| crystal | space group | case | method | frequency below which heat is carried (50%) [cm-1] | frequency below which heat is carried (90%) [cm-1] |
|---|---|---|---|---|---|
| orthorhombic Ga3 P1 Se3 | Pmn2₁, no. 31 | T/K = 300 | DFT (r2SCAN) | 47 | 101 |
| tetragonal ordered CuIn₀.₅Ga₀.₅S₂ | I4̄, no. 82 | T/K = 300 | DFT (r2SCAN) | 39 | 62 |
| triclinic Ba1 Cr1 O7 P2 | P1̄, no. 2 | T/K = 300 | r2SCAN+U | 53 | 310 |
| Ni2Mn3O8 | C2/m | at 300 K | r2SCAN+U | 81 | 193 |
| Ba4YMn3O12 | R-3m | at 300 K | r2SCAN+U | 63 | 229 |
| A15 Mo3Al | Pm-3n | at 600 K | DFT (r2SCAN) | 110 | 201 |
| jeppeite (K2Ti6O13) | C2/m | at 600 K | DFT (r2SCAN) | 73 | 345 |
| monoclinic ordered BaTe₀.₂S₀.₈ | C2/m, no. 12 | T/K = 300 | r2SCAN+rVV10 | 33 | 82 |
| monoclinic Mg2 Te3 Zn1 | Cc, no. 9 | T/K = 300 | r2SCAN+rVV10 | 30 | 69 |
| tetragonal In2 Sb4 Sn1 Zn1 | I4̄2m, no. 121 | T/K = 600 | r2SCAN+rVV10 | 29 | 75 |
| trigonal Ba1 Mn1 P2 S8 | P3̄, no. 147 | T/K = 300 | DFT (r2SCAN) | 45 | 201 |
| tetragonal Al1 Cu1 Se4 Zn2 | I4̄2m, no. 121 | T/K = 600 | DFT (r2SCAN) | 38 | 77 |
| tetragonal Ga1 Ir2 Sb1 Ta2 | I4̄2d, no. 122 | T/K = 300 | DFT (r2SCAN) | 68 | 136 |
| monoclinic Ca2 F8 Mo1 | C2/m, no. 12 | T/K = 300 | r2SCAN+U | 51 | 206 |
| La4VOSe6 | P63mc | at 600 K | DFT (r2SCAN) | 45 | 138 |
| B-V2O5 | C2/c | at 300 K | DFT (r2SCAN) | 101 | 323 |